{"formula": "Ge6SiC", "sg": "P3m1, trigonal", "xc": "HSE06", "unit-cell volume (8 atoms) [Å³]": 158.0, "volume per atom [Å³]": 19.75}
{"formula": "MoZrSi", "sg": "Fmmm, orthorhombic", "xc": "PBE", "unit cell volume (Z = 8) [Å³]": 396.9}
{"formula": "AlIn2P3", "sg": "P3m1, trigonal", "xc": "LDA", "unit cell volume (6 atoms) [Å³]": 138.3, "volume per atom [Å³]": 23.05}
{"formula": "Ti2PbBaO6", "sg": "P4/mmm, tetragonal", "xc": "PBEsol", "conventional cell volume [Å³]": 123.5, "number of atoms in the cell": 10}
{"formula": "Ag5ScSi", "sg": "P4/mmm, tetragonal", "xc": "r2SCAN", "cell volume V (7 atoms) [Å³]": 128.7}
{"formula": "WHfSrKO6", "sg": "F-43m, cubic", "xc": "r2SCAN+rVV10", "unit cell volume [Å³]": 518.4, "number of atoms in the cell": 40}
{"formula": "Ga3PSb2", "sg": "C222_1, orthorhombic", "xc": "MACE-MPA-0 (machine-learned potential)", "unit-cell volume (Z = 4) [Å³]": 631.4}
{"formula": "Co2MoVSi2", "sg": "Pmn2_1, orthorhombic", "xc": "PET-OMat-S (machine-learned potential)", "unit cell volume [Å³]": 148.2, "number of formula units Z": 2, "volume per atom [Å³]": 12.35}